Calculated properties

[EAM (force field)] AlFe3Co2Ni2 (I4mm, No. 107): unit cell volume = 189.7 Å³, number of formula units Z = 2
[DFT (PBEsol)] Si3C2Ge (P2_1, No. 4): unit cell volume = 156.8 Å³, number of formula units Z = 2
[r2SCAN+rVV10] PtI3Cl (P-1): unit cell volume (Z = 4) = 659.2 Å³, volume per atom = 32.96 Å³
[DFT (PBEsol)] SiSn (P63/mmc): unit cell volume = 87.73 Å³, number of formula units Z = 2
[r2SCAN meta-GGA] TaMoCN (Pmm2, No. 25): unit cell volume (4 atoms) = 42.35 Å³, volume per atom = 10.59 Å³
[optB86b-vdW] POI3 (C2): unit cell volume = 716.6 Å³, number of atoms in the cell = 20, volume per atom = 35.83 Å³
[r2SCAN meta-GGA] Sr2MnTeO6 (I4/m, No. 87) (remark: not the ground state): unit cell volume = 259.2 Å³, number of atoms in the cell = 20, volume per atom = 12.96 Å³
[HSE06 hybrid DFT] chalcopyrite CuGaSe2: unit cell volume (Z = 4) = 354.3 Å³
[r2SCANh] MnCl (R-3m, No. 166): unit cell volume (hexagonal axes) = 267.0 Å³, number of formula units Z = 6
[r2SCAN meta-GGA] Mg6GeO8 (Fm-3m, No. 225): unit cell volume = 589.8 Å³, number of formula units Z = 4
[MACE-MPA-0 (machine-learned potential)] Y4LuSb5 (I4/m): unit cell volume = 593.9 Å³, number of atoms in the cell = 20, volume per atom = 29.70 Å³
[r2SCAN meta-GGA] Zr5OsSb3 (P6_3/mcm, No. 193): unit cell volume (Z = 2) = 387.0 Å³, volume per atom = 21.50 Å³
[DFT (PBEsol)] Cu3W13 (Amm2, No. 38): unit cell volume (32 atoms) = 482.5 Å³
[DFT (PBEsol)] Cd3ZnS3Te (P1, No. 1): unit cell volume (8 atoms) = 203.8 Å³
[r2SCAN meta-GGA] UCu4Si2 (Pnnm, No. 58): unit cell volume (14 atoms) = 205.7 Å³
[optB88-vdW] Sc2B2O4SeS (Cm, No. 8): unit cell volume = 327.6 Å³, number of formula units Z = 2, volume per atom = 16.38 Å³
[DFT (PBEsol)] InAl3AsP3 (Cm, No. 8): unit cell volume = 354.0 Å³, number of atoms in the cell = 16
[revTPSS] La2PtZn (P2_1/m, No. 11): unit cell volume (Z = 2) = 203.9 Å³
[PET-MAD-S 1.6 (machine-learned potential)] AgTlTe2 (C2/m, No. 12): unit cell volume = 227.0 Å³, number of formula units Z = 2, volume per atom = 28.37 Å³
[SevenNet-l3i5 (machine-learned potential)] rocksalt NaF (Fm-3m, No. 225): unit cell volume = 103.7 Å³, number of atoms in the cell = 8, volume per atom = 12.96 Å³
[r2SCAN meta-GGA] Ca2NiGa2 (C2/m, No. 12): unit cell volume (Z = 4) = 435.0 Å³, volume per atom = 21.75 Å³
[vdW-DF2] Cs3CrO8 (I-42m, No. 121): unit cell volume = 464.4 Å³, number of atoms in the cell = 24
[rev-vdW-DF2] CdCl2-type NiCl2: unit cell volume (hexagonal axes) = 174.7 Å³, number of formula units Z = 3, volume per atom = 19.41 Å³
[r2SCAN meta-GGA] Ta2ZrC2Si (I4mm, No. 107): unit cell volume = 171.8 Å³, number of formula units Z = 2